{"compound": "tetragonal Fe3Pd", "space_group": "P4/mmm", "method": "r2SCAN", "orbital-resolved DOS at EF for Fe 3d (eV⁻¹ per Fe atom)": 0.70, "orbital-resolved DOS at EF for Pd 4d (eV⁻¹ per Pd atom)": 0.40}
{"compound": "orthorhombic Ca2AuSn", "space_group": "Amm2", "method": "r2SCAN", "orbital-resolved DOS at EF for Ca 3d (eV⁻¹ per Ca atom)": 0.27, "orbital-resolved DOS at EF for Au 5d (eV⁻¹ per Au atom)": 0.032, "orbital-resolved DOS at EF for Sn 5s (eV⁻¹ per Sn atom)": 0.016, "orbital-resolved DOS at EF for Sn 5p (eV⁻¹ per Sn atom)": 0.54}
{"compound": "orthorhombic Ge2AsTe3", "space_group": "Immm", "method": "r2SCAN+rVV10", "orbital-resolved DOS at EF for Ge 4s (eV⁻¹ per Ge atom)": 0.031, "orbital-resolved DOS at EF for Ge 4p (eV⁻¹ per Ge atom)": 0.51, "orbital-resolved DOS at EF for As 4s (eV⁻¹ per As atom)": 0.015, "orbital-resolved DOS at EF for As 4p (eV⁻¹ per As atom)": 0.93, "orbital-resolved DOS at EF for Te 5s (eV⁻¹ per Te atom)": 0.052, "orbital-resolved DOS at EF for Te 5p (eV⁻¹ per Te atom)": 0.17}
{"compound": "hexagonal Tm5Ge3C", "space_group": "P63/mcm", "method": "r2SCAN", "orbital-resolved DOS at EF for Tm 5d (eV⁻¹ per Tm atom)": 0.64, "orbital-resolved DOS at EF for Ge 4s (eV⁻¹ per Ge atom)": 0.008, "orbital-resolved DOS at EF for Ge 4p (eV⁻¹ per Ge atom)": 0.62, "orbital-resolved DOS at EF for C 2p (eV⁻¹ per C atom)": 0.72}